Compound, Space group, System, Method, Remark, Result
K3AgH4, Imm2, -, DFT-LDA, doubtful: it includes the strain energy of another functional's geometry, heat of formation -0.22 eV/atom
monoclinic RuCa₂Na₃O₆, No. 12, -, r2SCAN shifted to the HSE06 gap, -, refractive index in the long-wavelength limit 2.00; high-frequency relative permittivity 4.01; refractive index at 589 nm 2.09; optical birefringence (λ → ∞) 0.062; Δn at 589 nm 0.068; Abbe value 13
hexagonal AlZrHf, No. 194, -, r²SCAN, -, mean atomic volume 20.1 Å³/atom
tetragonal CdSrAsF, No. 129, -, G0W0@r2SCAN (with r2SCAN's spin-orbit coupling added), -, calculated minimum direct band gap (G0W0+SOC) 1.88 eV; lowest direct bandgap relative to the fundamental bandgap (one-shot GW with spin-orbit interaction) 0.00 eV
Rb2HgSnTe4, I-42m, electrons, r2SCAN + SOC, "The undoped crystal's own electrons and holes change the coefficient by 10 μV/K or more up to 10¹⁸ per cm³ at 900 K, and the second set's often at heavier doping and lower temperature too. Those values hang on the gap, and on giving electrons and holes the same relaxation time. r2SCAN usually makes a gap too narrow. HSE06 gives these bands a gap of 1.00 eV", maximum power factor per unit relaxation time (PF/τ) at 300 K 5.8 ×10¹⁰ W/(m K² s); maximum power factor per unit relaxation time (PF/τ) at 600 K 17 ×10¹⁰ W/(m K² s); maximum power factor per unit relaxation time (PF/τ) at 900 K 24 ×10¹⁰ W/(m K² s)
tetragonal UK₂O₄, No. 139, n-type conduction, r2SCAN + SOC, "The undoped crystal's own electrons and holes change the coefficient by 10 μV/K or more up to 10¹⁸ per cm³ at 900 K, and the second set's often at heavier doping and lower temperature too. Those values hang on the gap, and on giving electrons and holes the same relaxation time. r2SCAN usually makes a gap too narrow. HSE06 gives these bands a gap of 3.20 eV; The electrons are so heavy that they may hop rather than move in bands, which the calculation assumes", Seebeck coefficient S at T = 300 K and doping concentration 1e+18 cm⁻³ -718 uV/K; Seebeck coefficient S at T = 300 K and doping concentration 1e+19 cm⁻³ -519 uV/K; Seebeck coefficient S at T = 300 K and doping concentration 1e+20 cm⁻³ -322 uV/K; Seebeck coefficient S at T = 300 K and doping concentration 1e+21 cm⁻³ -134 uV/K
rhombohedral Al₇Pd₂Y₂La, No. 166, -, r²SCAN, -, EFG Vzz (Pd) -1.81 ×10²¹ V/m²; ηQ(Pd) 0.00; size of the Pd NMR quadrupolar coupling CQ 28.9 MHz; max. NQR freq. (Pd) 8.66 MHz
orthorhombic VFeTe₄, No. 31, -, r2SCAN+rVV10, -, per-atom electron population of the occupied Te(5p) states 4.3; occupied Te 5p band center relative to the Fermi level -3.18 eV
tetragonal SnCo₂Ca₂Si, No. 99, superlattice with 1/1 periodicity, r²SCAN, doubtful: it includes the strain energy of another functional's geometry, heat of formation -0.33 eV/atom
Y2Pt3Al5, Cmc21, -, r²SCAN, -, closest Pt–Al contact distance 2.53 Å; closest Y–Pt contact distance 2.81 Å; closest Y–Al contact distance 3.02 Å
orthorhombic MoZnTeO₆, No. 18, -, HSE, -, "calculated smallest direct band-gap energy Eg,dir 4.25 eV"
cubic Sb, No. 229, pressurized to 4 GPa, HSE, -, DOS near EF (about ±0.2 eV) 0.501 states/eV per atom; average Fermi velocity 17.36 10⁵ m/s
a-C₄₂N₁₆Si₄₂ (density 2.716 g/cm³), -, -, r2SCAN+rVV10, a learned potential made the glass, minimum thermal conductivity at 300 K (Cahill-Pohl model) 1.6 W/m·K; Cahill–Pohl κ_min(T → ∞) 2.4 W/m·K; longitudinal wave velocity 10.1 km s⁻¹; shear-wave velocity VS 6.19 km s⁻¹
RhInO₃ perovskite, -, p-type conduction, r2SCAN + SOC, "The undoped crystal's own electrons and holes change the coefficient by 10 μV/K or more up to 10¹⁹ per cm³ at 900 K, and the second set's often at heavier doping and lower temperature too. Those values, of which some even have their sign reversed, hang on the gap, and on giving electrons and holes the same relaxation time. r2SCAN usually makes a gap too narrow. HSE06 gives these bands a gap of 2.17 eV", Seebeck coefficient S at T = 600 K and doping concentration 1e+18 cm⁻³ 780 uV/K; Seebeck coefficient S at T = 600 K and doping concentration 1e+19 cm⁻³ 588 uV/K; Seebeck coefficient S at T = 600 K and doping concentration 1e+20 cm⁻³ 391 uV/K; Seebeck coefficient S at T = 600 K and doping concentration 1e+21 cm⁻³ 202 uV/K
monoclinic Ta₄C₃, No. 12, -, r²SCAN, -, bulk modulus K 292 GPa
cubic In₃HfN₄, No. 221, "(110) biaxial strain, ε = +1.6%", SCAN+rVV10, -, mean atomic volume 12.8 Å³/atom
In5S8, F-43m, "(100) surface, ending in 2 S over In2S2", r²SCAN, -, outward relaxation of surface S atoms relative to the slab center 0.15 Å
SrPd2SnSi, P4/nmm, -, PBEsol + SOC, -, superconducting transition temperature for μ* = 0.10 2.2 K; superconducting transition temperature for μ* = 0.16 0.92 K
rhombohedral PdNiPb₂O₆, No. 146, -, r2SCAN+U, -, magnetization M 0.00 Bohr magnetons per atom
LaCo3Ge2, P63/mmc, -, r²SCAN, -, ρλ figure of merit along the worst transport axis 38.8 ×10⁻¹⁶ Ω m²
tetragonal CuBiBa₂O₆, No. 139, -, r²SCAN, -, "optical dielectric constant (real part, 633 nm) 0.30; ε2 at 633 nm 6.3"
cubic Tc₃Sb₃As₄, No. 229, (110) surface, r2SCAN+rVV10, -, surface energy 1.19 J m-2
rhombohedral Al₂Cu₇Y₃, No. 166, -, r²SCAN, -, PDOS(EF) of yttrium 4d orbitals per eV per atom of Y 1.05; PDOS(EF) of copper 3d orbitals per eV per atom of Cu 0.14; PDOS(EF) of aluminum 3p orbitals per eV per atom of Al 0.46
Cs2TlCl5, I4mm, -, GW (G0W0@r2SCAN), -, calculated Eg (direct) 5.065 eV